DFT results

1. Re₂AlGaSi₂ [I4̄m2]: PET-OMAD-S (machine-learned potential) volume 13.5 Å³ per atom
2. SnSb3 [R-3m]: SevenNet-l3i5 (machine-learned potential) formation energy 0.00 eV per atom
3. BaIrAs$_2$ [Cmcm, #63]: r2SCAN states at Fermi level with spin-orbit coupling 0.35 per eV per atom
4. Sn$_3$TaSe$_6$Te$_2$ [P2/m, #10]: r2SCAN+rVV10 volume 27.3 Å³ per atom
5. Sc$_6$Ge$_2$SbS$_3$ [C2/m, #12]: r2SCAN electrons per atom (filled shells, Sb 5s) 1.5, band centre from the Fermi level (filled shells, Sb 5s) -9.91 eV, electrons per atom (filled shells, Sb 5p) 3.9, band centre from the Fermi level (filled shells, Sb 5p) -2.85 eV, electrons per atom (filled shells, S 3p) 4.8, band centre from the Fermi level (filled shells, S 3p) -5.00 eV
6. Au$_6$Sn$_2$Sb [C2/m, #12]: r2SCAN field gradient Vzz (Sn) -12.1 ×10²¹ V/m², field gradient's asymmetry (Sn) 0.39, field gradient Vzz (Sb) -8.23 ×10²¹ V/m², field gradient's asymmetry (Sb) 0.63, quadrupole coupling size (Sb) 108 MHz, highest NQR line (Sb) 30.4 MHz
7. Fe5Co2Ni [Pm], neutral Ni-on-Fe antisite (next to 1 Co, 5 Fe and 2 Ni), 32-atom cell, from the pure elements: r2SCAN formation energy 0.11 eV
8. CoC$_4$N$_2$H$_4$Br$_2$ [Cmmm, #65]: rVV10 lowest optical phonon at the zone centre (negative if imaginary) -57.73 cm⁻¹
9. LaIr$_2$GeP [P4/nmm, #129]: r2SCAN interband ε2 (0.5 eV) 35, interband ε2 (0.75 eV) 29, interband ε2 (1 eV) 26, interband ε2 (1.25 eV) 26, interband ε2 (1.5 eV) 21, interband ε2 (2 eV) 13
10. Zr$_2$NiRuBi$_2$ [I$\bar{4}$2d, #122]: r2SCAN+SOC (remark: The undoped crystal's own electrons and holes change the coefficient by 10 μV/K or more up to 10¹⁸ per cm³ at 600 K and up to 10¹⁹ at 900 K, and the second set's often at heavier doping and lower temperature too. Those values, of which some even have their sign reversed, hang on the gap, and on giving electrons and holes the same relaxation time. HSE06 gives these bands a gap of 0.67 eV) undoped Seebeck coefficient (300 K) 11 μV/K, undoped Seebeck coefficient (600 K) -31 μV/K, undoped Seebeck coefficient (900 K) -54 μV/K
11. (001)-oriented Cu$_3$Se$_2$ surface [P$\bar{4}$2$_1$m, #113], Se-terminated, with Cu beneath: r2SCAN tensile surface stress averaged over directions 0.4 N/m
12. AgHgAl$_2$SbTe$_3$ [Pmm2, #25]: HSE06 with spin-orbit coupling spin splitting at the conduction edge in HSE06 0.000 meV, linear coefficient of the conduction edge's spin splitting in HSE06 0.36 eV Å, share of Rashba's pattern in the conduction edge's spins in HSE06 1 %, share of the conduction edge's spins on one axis in HSE06 59 %, overall share of the conduction edge's spins on one axis in HSE06 59 %, valley splitting of the valence edge in HSE06 0.000 meV
13. cubic gallium nitride (100) on a zinc indium telluride (100) substrate: r2SCAN+rVV10 work of separation 1.67 J/m², shortest distance across 1.83 Å, interface dipole 0.50 eV
14. α-Al$_2$S$_3$ [P6$_1$, #169]: r2SCAN r2SCAN gap without the coupling 3.56 eV; vs measured: band gap = 4.1 eV (α, 300 K)
15. Sc$_3$Zr$_3$IrTe$_2$ [P$\bar{6}$2m, #189]: r2SCAN calculated band gap with spin-orbit coupling 0.00 eV
16. Mn$_3$SiS$_2$F$_6$ [C2, #5]: r2SCAN+U field gradient Vzz (Si) 0.54 ×10²¹ V/m², field gradient's asymmetry (Si) 0.50, field gradient Vzz (S) 3.11 ×10²¹ V/m², field gradient's asymmetry (S) 0.66, quadrupole coupling size (S) 5.22 MHz, highest NQR line (S) 2.79 MHz